DFT results

[MACE-MPA-0+D3(BJ) (machine-learned potential)] aktashite (Cu6Hg3As4S12): unit cell volume (hexagonal axes) = 1511 Å³, number of formula units Z = 3
[LDA] WMoS2Se2 (space group P-6m2, #187): volume of the conventional unit cell = 108.9 Å³, number of formula units Z = 1, volume per atom = 18.15 Å³
[r2SCAN] ZrScCo4Al2 (space group P4/mmm, #123): volume of the conventional unit cell = 218.3 Å³, number of atoms in the cell = 16
[PET-OMat-S (machine-learned potential)] delafossite PdCoO2 (space group R-3m): unit cell volume (hexagonal axes) = 126.1 Å³, number of atoms in the cell = 12
[PBEsol] In2Al2As3P (space group R3m, #160): cell volume V (hexagonal axes) = 594.5 Å³, number of formula units Z = 3, volume per atom = 24.77 Å³
[r2SCAN] CaPdAgSi2 (space group I-4m2, #119): unit-cell volume (Z = 2) = 181.1 Å³
[r2SCAN] Zr2Pt2GaBi (space group I-42d, #122): cell volume V = 512.4 Å³, number of atoms in the cell = 24, volume per atom = 21.35 Å³
[r²SCAN+rVV10] cubic lead titanate (space group Pm-3m, #221): unit cell volume = 60.42 Å³, number of atoms in the cell = 5
[LDA] boron nitride (space group P-6m2, #187): unit cell volume (Z = 2) = 34.00 Å³
[LDA] BaSrS12 (space group C2): unit-cell volume (28 atoms) = 644.0 Å³
[PBE] 1T-platinum disulfide (remark: it relaxed far from the starting structure): unit cell volume (Z = 1) = 71.94 Å³
[r2SCAN] YbBeH4 (space group C2/c, #15): volume of the unit cell (24 atoms) = 212.6 Å³, volume per atom = 8.860 Å³